First-principles data

crystal & space group & case & functional & remark & result \\
\hline
ZrO2 & P42/nmc & interstitial Ni & DD-RSH-CAM & further charges may be stable & E(2+/1+) - E$_{VBM}$ 5.12 eV; E$_{CBM}$ - E(2+/1+) 1.53 eV \\
MgCu$_2$GeTe$_4$ & I$\bar{4}$2m, #121 & antimony-on-germanium substitution (Sb$_{Ge}$) & r2SCAN+rVV10 with HSE06 band edges & - & E(1+/0) - E$_{VBM}$ 0.48 eV; E$_{CBM}$ - E(1+/0) 0.40 eV \\
Ca$_5$Ge$_3$O$_{11}$ & P$\bar{1}$, #2 & fluorine-on-oxygen substitution (F$_{O}$), site 2i at 0.29 0.99 0.1 & r2SCAN with HSE06 band edges & - & E(1+/1-) - E$_{VBM}$ 3.72 eV; E$_{CBM}$ - E(1+/1-) 1.47 eV \\
Hg$_2$MgSe$_3$ & Imm2, #44 & fluorine-on-selenium substitution (F$_{Se}$), site 2b at 0 0.5 0.27 & r2SCAN+rVV10 with HSE06 band edges & - & E(1+/0) - E$_{VBM}$ 0.96 eV; E$_{CBM}$ - E(1+/0) 0.01 eV \\
NdSF & P4/nmm & Zr on Nd's site & HSE06 & further charges may be stable; 4f levels left out & E(1+/0) - E$_{VBM}$ 2.13 eV; E$_{CBM}$ - E(1+/0) 0.02 eV \\
cubic gallium arsenide & - & cerium-on-gallium substitution (Ce$_{Ga}$) & r2SCAN with HSE06 band edges & - & E(1+/0) - E$_{VBM}$ 0.26 eV; E$_{CBM}$ - E(1+/0) 1.09 eV \\
ordered AlSb$_{0.5}$As$_{0.5}$ & P$\bar{4}$m2, #115 & interstitial arsenic (As$_{i}$) & HSE06 & - & E(0/1-) - E$_{VBM}$ 0.84 eV; E$_{CBM}$ - E(0/1-) 0.55 eV \\
SnCuLa$_3$Se$_7$ & P6$_3$, #173 & zirconium-on-lanthanum substitution (Zr$_{La}$) & DD-RSH-CAM & - & E(1+/0) - E$_{VBM}$ 1.80 eV; E$_{CBM}$ - E(1+/0) 0.64 eV; E(0/1-) - E$_{VBM}$ 2.11 eV; E$_{CBM}$ - E(0/1-) 0.32 eV \\
Ga$_2$GeTe & I$\bar{4}$2d, #122 & tellurium-on-gallium antisite (Te$_{Ga}$) & DD-RSH-CAM & - & E(1+/0) - E$_{VBM}$ 0.25 eV; E$_{CBM}$ - E(1+/0) 1.01 eV; E(0/1-) - E$_{VBM}$ 0.59 eV; E$_{CBM}$ - E(0/1-) 0.67 eV \\
ZrCuNaS$_3$ & Cmcm, #63 & niobium-on-zirconium substitution (Nb$_{Zr}$) & HSE06 & - & E(1+/0) - E$_{VBM}$ 0.63 eV; E$_{CBM}$ - E(1+/0) 0.77 eV; E(0/1-) - E$_{VBM}$ 1.14 eV; E$_{CBM}$ - E(0/1-) 0.27 eV \\
C$_2$H$_{10}$N$_2$O$_6$P$_2$Zn$_2$ & P2$_1$/c, #14 & vacancy on the hydrogen sublattice (V$_{H}$), site 4e at 0.14 0.58 0.93 & HSE06 & further charges may be stable & E(1+/0) - E$_{VBM}$ 3.00 eV; E$_{CBM}$ - E(1+/0) 4.10 eV; E(0/1-) - E$_{VBM}$ 5.23 eV; E$_{CBM}$ - E(0/1-) 1.87 eV \\
rhombohedral dysprosium oxyfluoride & - & vacancy on the oxygen sublattice (V$_{O}$) & DD-RSH-CAM & further charges may be stable; 4f levels left out & E(1-/2-) - E$_{VBM}$ 7.41 eV; E$_{CBM}$ - E(1-/2-) 1.08 eV \\